Computed values

Crystal; Space group; Case; Theory; Remark; Result
Ca2HfMoO6; Fm-3m; -; r²SCAN+rVV10; doubtful: a missing or small moment may come from starting with too little spin, or none; electronic density of states near the Fermi level (within about 0.2 eV) 0.434 states/eV per atom
CsH3PO3F; P2_1/c, no. 14; -; r²SCAN and r²SCAN+rVV10; -; highest LO frequency of the IR-active modes 2832 cm^-1
AgPd3Mg2; P4/mmm, no. 123; -; r2SCAN; -; DOS at the Fermi level 0.24 per eV per atom
BiSbSeTe2; -; sheet; HSEsol; -; electron affinity 4.54 eV